1. VPdPt (space group Pmmm), superlattice, 1/1 stacking: HSEsol+SOC computed band gap 0.00 eV